ZnGa3ON3 (space group P1), interstitial H, in the growth that favours it most | r2SCAN with HSE06 band edges | formation energy with the Fermi level at midgap 0.96 eV